Simulation summary

* CaZn2Bi2 in P-3m1, trigonal: r²SCAN+rVV10 volume of the unit cell (5 atoms) 134.5 Å³
* In3GaAs4 in P-4m2, tetragonal: DFT (PBEsol) volume of the unit cell (8 atoms) 214.2 Å³
* La2VAlO6 in P4/mmm: DFT (PBEsol) volume of the unit cell (Z = 1) 111.3 Å³, volume per atom 11.13 Å³
* YSc2InN4 in I-4m2: DFT (PBE) volume of the unit cell 203.8 Å³, number of formula units Z 2, volume per atom 12.74 Å³
* TlInCuCl2Br2 in I4mm, tetragonal: PET-MAD-S 1.6 (machine-learned potential) (remark: doubtful: it relaxed to a cell whose proportions differ from the given one's by over 8%) volume of the unit cell (14 atoms) 376.6 Å³, volume per atom 26.90 Å³
* CdTiVO4 in Cm, monoclinic: MACE-MPA-0 (machine-learned potential) volume of the unit cell (Z = 2) 162.8 Å³
* FeNi5Al in P4/mmm, tetragonal: DFT (PBEsol) (remark: not the ground state) volume of the unit cell 82.07 Å³, number of formula units Z 1
* HfZrPt4 in F-43m, cubic: PET-OMat-S (machine-learned potential) volume of the unit cell 421.6 Å³, number of formula units Z 4
* In2GaAlS6 in R3, rhombohedral: DFT (PBEsol) volume of the unit cell (hexagonal axes, 30 atoms) 590.5 Å³
* MgCd4Se2Te3 in R3m, rhombohedral: OFR2 volume of the unit cell (hexagonal axes) 944.1 Å³, number of formula units Z 3, volume per atom 31.47 Å³
* Ti3Ru3IrRh2Al3 in Imm2, orthorhombic: DFT (PBEsol) volume of the unit cell (24 atoms) 328.4 Å³
* SrAl2ZrO6 in R32, rhombohedral: MACE-MPA-0 (machine-learned potential) volume of the unit cell (hexagonal axes) 315.9 Å³, number of atoms in the cell 30, volume per atom 10.53 Å³
* FeNi2B in Pnma, orthorhombic: SevenNet-0 (machine-learned potential) volume of the unit cell 154.0 Å³, number of formula units Z 4
* Cd14GeSe16 in Cm, monoclinic: r²SCAN+rVV10 volume of the unit cell 1741 Å³, number of atoms in the cell 62, volume per atom 28.08 Å³
* AlWMo in Imm2, orthorhombic: PET-OMat-S (machine-learned potential) volume of the unit cell (6 atoms) 94.12 Å³
* HgSe in P3221, trigonal: DFT (PBE) (remark: doubtful) volume of the unit cell 179.2 Å³, number of atoms in the cell 6, volume per atom 29.87 Å³